Computed values

VPd6Al in P4/mmm by r2SCAN -> net moment per formula unit 0.00 μB